With VASP (PBEsol), we obtain for +0.6% strained SiC with P doping of 1 × 10¹⁶ cm⁻³ a binding energy Eb of 44.0 meV, a r.m.s. radius of 2.98 nm and a freeze-out temperature of 111 K.

With DFT-HSE06, we obtain for RbIrO2 in R-3m, #166 a calculated Eg of 3.29 eV.

Calculations on Cs2Ge2Se5 in C2/c, #15 with r2SCAN+rVV10 yield a ΔEf of -0.84 eV atom⁻¹.

Calculations on LaTe2O5Cl in P-1, #2 with r2SCAN+rVV10 (remark: without LO-TO splitting) yield a highest-frequency Γ mode without LO–TO splitting of 786 cm-1.

With DFT-r2SCAN, we obtain for BaSrTi2N4 in P4mm, #99 a cell volume per atom of 15.3 Å³ per atom.

With AM05, we obtain for Fe3Ag in Pm-3m, #221 (remark: doubtful: it includes the strain energy of another functional's geometry) a ΔEf of 0.38 eV atom⁻¹.

With DFT-r2SCAN, we obtain for ZrPtSn in Pnma, #62 a ρ of 11.33 g/cm³, an energy relative to the most stable decomposition products of 344 meV/atom, a cohesive energy of the solid of 5.66 eV atom⁻¹ and a DOS(EF) of 0.10 per eV per atom.

Calculations on Pt5TlP in P4/mmm with DFT-r2SCAN yield a ρ of 17.82 g/cm³, an energy relative to the most stable decomposition products of -9 meV/atom, a cohesive energy of the solid of 5.13 eV atom⁻¹ and a DOS(EF) of 0.19 per eV per atom.

Calculations on Fe3CrO6 in R32, #155 with r2SCAN+U yield a maximum local magnetic moment of 3.93 μB, a μ0M of 0.00 T and an energy gain of the FM state over the most stable alternative spin configuration of -197 meV per magnetic atom.

Calculations on K2BeSi4O10 in P21/c, #14 with DFT-r2SCAN yield a ΔEf of -2.91 eV atom⁻¹.

With r2SCAN+rVV10, we obtain for beta-brass (CuZn) in Pm-3m, #221 a smallest principal plasma frequency ħω_p of 9.91 eV, a solar absorptance of a flat surface of 15 %, a plasmonic figure of merit −ε′/ε″ at 532 nm of 7.52, a 532 nm reflectivity of 91 %, a daylight transmittance at a film thickness of 10 nm of 70 % and a variation of reflectance R with polarisation at 532 nm of 0 points.

Calculations on LuSc2RhC4 in Immm, #71 with DFT-r2SCAN yield a ΔEf of -0.57 eV atom⁻¹.

Calculations on Na3CoH6 in Fm-3m, #225 with DFT-PBE yield a ρ of 2.21 g/cm³ and a cohesive energy of the solid of 2.40 eV atom⁻¹.

With DFT-PBE, we obtain for ReNi4Ir3 in P-4m2, #115 a ρ of 16.29 g/cm³, an energy relative to the most stable decomposition products of -15 meV/atom, a cohesive energy of the solid of 6.19 eV atom⁻¹ and a DOS(EF) of 0.89 per eV per atom.

With r2SCAN+U, we obtain for Mn2SeO6 in P312 a ρ of 5.01 g/cm³ and an energy relative to the most stable decomposition products of 74 meV/atom.

With PBE+D3(BJ), we obtain for MgLi2O2 in P-3m1, #164 (remark: without LO-TO splitting) a highest-frequency Γ mode without LO–TO splitting of 622 cm-1.